First-principles data

According to r2SCAN+rVV10, a film of orthorhombic LiC (101) on monoclinic indium germanate (110) has a work of separation of 0.974 J/m², a shortest distance across of 1.81 Å and an interface dipole of -1.30 eV. At the GAM level, the (101) surface of intermetallic Ti4IrAu (P4/mmm, No. 123) (11.6 Å slab) (remark: doubtful: it includes the strain energy of another functional's geometry) shows a surface energy of 2.41 J/m². According to PBEsol, the hafnium gallium selenide Hf4GaSe8 (F-43m, No. 216) has a density of states within about 0.4 eV of the Fermi level of 0.423 states/eV per atom, a shear modulus (Hill average) of 25.92 GPa, a Young's modulus (Hill average) of 67.76 GPa, an elastic constant C11 of 91.90 GPa, an elastic constant C12 of 41.81 GPa and an elastic constant C44 of 26.53 GPa. According to r2SCAN+rVV10, GaGeSe (P63mc, No. 186) has a bulk modulus of 38 GPa. At the r²SCAN level, Sr2Pd3Sn4Ge (P-4m2) shows an energy of formation of -0.63 eV per atom. According to r²SCAN, intermetallic LaPd4In2 (I4/mmm, No. 139) has a superconducting gap of 0.020 meV, a London penetration depth of 44 nm, a coherence length of 5200 nm, a Sommerfeld coefficient with phonon enhancement of 10 mJ/(K² mol of formula units), a states of both spins at Fermi level of 0.44 per eV per atom and a plasma energy of 5.2 eV. According to BLYP, chalcopyrite CdSiAs2 (I-42d) (+2% uniaxial strain along [001]) has a theoretical smallest direct gap of 0.610 eV. Experimentally, unstrained CdSiAs2 (I-42d) has a band gap of 1.6 eV. According to r2SCAN with spin–orbit coupling, mobile electrons in bismuth telluride Bi2Te3 (Fmm2, No. 42) (remark: The undoped crystal's own electrons and holes change the coefficient by 10 μV/K or more up to 10¹⁸ per cm³ at 300 K, up to 10¹⁹ at 600 K and up to 10²⁰ at 900 K, and the second set's often at heavier doping and lower temperature too. Those values hang on the gap, and on giving electrons and holes the same relaxation time. r2SCAN usually makes a gap too narrow. HSE06 gives these bands a gap of 0.17 eV) has a highest power factor over relaxation time (300 K) of 4.6 ×10¹⁰ W/(m K² s) and a highest power factor over relaxation time (600 K) of 8.7 ×10¹⁰ W/(m K² s). According to r²SCAN, CuAgSn (R-3m) has a theoretical band gap of 0.00 eV. According to r2SCAN+U, Na2NpF8 (I4/mmm) has an energy above hull of 30 meV/atom and a density of 4.59 g/cm³. At the r2SCAN+rVV10 level, the sodium protactinium tin selenide Na3PaSn2Se6 (C2/m, No. 12) shows a distance to the next valence band of 0.44 eV. At the r²SCAN level, Y2Ni3CuGa4 (P-4m2) shows a bulk modulus of 118 GPa. According to r²SCAN, intermetallic CoNi2Cu (R3m, No. 160) has an elastic constant (C11) of 358 GPa, an elastic constant (C12) of 163 GPa, an elastic constant (C13) of 108 GPa, an elastic constant (C33) of 363 GPa, an elastic constant (C44) of 60.7 GPa and an elastic constant (C14) of -16.0 GPa. At the HSE06 level, half-Heusler ErPdBi shows a bulk modulus of 89 GPa. According to HSE06, GaSi3Se (P-3m1, No. 164) has a theoretical band gap of 1.28 eV. At the r2SCAN+rVV10 level, the (100) surface of Ba4Bi5As2 (P2/m) shows a surface energy of 0.48 J/m².